Compound & Space group & System & Method & Remark & Result \\
\hline
Bi$_2$Se$_3$ monolayer on a Pt(110) electrode & - & - & r2SCAN+rVV10 & the sheet didn't stay whole & ideal work of separation (unrelaxed) 2.219 J/m²; vertical distance between the monolayer and the surface 1.934 Å; contact work function 5.443 eV; change in vacuum level upon adsorption of the 2D material -0.495 eV \\
KGeNbO$_5$ & #62 & - & r2SCAN+rVV10 & - & bulk modulus K 82 GPa \\
PKU-5 (Al4B6O15) & - & O vacancy, site 9b at 0.07 0.68 0.26 & r2SCAN with HSE06 band edges & further charges may be stable & (+2/+1) defect level above the top of the valence band 3.33 eV; (+2/+1) defect level below the bottom of the conduction band 4.43 eV; (+1/0) defect level above the top of the valence band 3.41 eV; (+1/0) defect level below the bottom of the conduction band 4.35 eV; (0/-2) defect level above the top of the valence band 6.98 eV; (0/-2) defect level below the bottom of the conduction band 0.78 eV \\
RhCu$_2$Al$_3$ & #123 & - & DFT-r2SCAN & - & lattice parameter a 3.015 Å; cell length c 8.617 Å \\
Ag2SnTeSe2 & Cmc21 & - & HSE06+SOC & - & intrinsic carrier density at 600 K 2.5e+16 cm⁻³; intrinsic carrier density at 900 K 4.1e+17 cm⁻³ \\
ThOTe & P4/nmm & - & r2SCAN shifted to the HSE06 gap+SOC & - & long-wavelength refractive index 2.83; electronic dielectric constant 8.00; index of refraction at 589 nm 3.16; static electronic birefringence 0.358; optical anisotropy Δn (589 nm) 0.473; E$_{onset}$ (direct absorption, α = 1/μm) 1.45 eV \\
Zr2TaB2 & P4/mbm & no spin & DFT-r2SCAN & - & heat of formation -0.52 eV per atom \\
Ti3VC2 & Imma & - & DFT-r2SCAN & - & Ti 3d orbital occupancy per atom 2.8; normalized first moment of the occupied Ti 3d projected density of states about E$_F$ -1.95 eV; V 3d orbital occupancy per atom 3.8; normalized first moment of the occupied V 3d projected density of states about E$_F$ -1.94 eV; C 2p orbital occupancy per atom 3.4; normalized first moment of the occupied C 2p projected density of states about E$_F$ -3.61 eV \\
ScZrNi$_4$In$_2$ & #187 & - & DFT-r2SCAN & - & Sc-site V$_{zz}$ -1.98 ×10²¹ V/m²; electric field gradient asymmetry η at the scandium nucleus 0.00; abs(C$_Q$) for Sc 10.6 MHz; highest zero-field quadrupole resonance frequency of the Sc nuclei 2.26 MHz; Zr-site V$_{zz}$ -3.75 ×10²¹ V/m²; electric field gradient asymmetry η at the zirconium nucleus 0.00 \\
Y3AlO6 & Cmc21 & - & DFT-r2SCAN & - & Froehlich coupling parameter of the electron polaron 2.33; electron polaron binding energy 167 meV; electron-polaron mass m$_{pol}$ 1.1 mₑ; hole–LO-phonon Fröhlich coupling α$_h$ 4.67; hole-polaron binding energy E$_b$ 347 meV; ⟨ħω_LO⟩ 69 meV \\
Sc2AsTe & P63/mmc & - & DFT-r2SCAN & metallic, and in good metals electrons carry most of the heat & carrier thermal conductivity at 300 K according to the Wiedemann–Franz law 28 W/(m K); K/μ 1.50; longitudinal elastic wave velocity (v$_l$) 5.34 km s⁻¹; sound velocity v$_T$ (shear mode) 3.17 km s⁻¹; mean sound velocity v$_m$ 3.52 km s⁻¹; Debye characteristic temperature 369 K; minimum lattice thermal conductivity 0.81 W/(m K) \\
Y4N2S3 & C2/m & at 300 K & DFT-r2SCAN & - & a-axis lattice thermal conductivity 7.0 W/(m K); lattice contribution to the b-axis thermal conductivity 14 W/(m K); lattice thermal conductivity along the c axis 7.4 W/(m K) \\